Calculated properties

* Ni2Ga3 in P-3m1: SCAN unit-cell volume 66.94 Å³, number of formula units Z 1
* Hf5NbRu4 in P4/mmm: r2SCAN+rVV10 unit-cell volume 172.9 Å³, number of atoms in the cell 10
* TiV2Tc2 in P4/mmm: r2SCAN unit-cell volume (Z = 2) 139.6 Å³
* SrCu2O3 in Cmmm: r2SCAN unit-cell volume (12 atoms) 158.3 Å³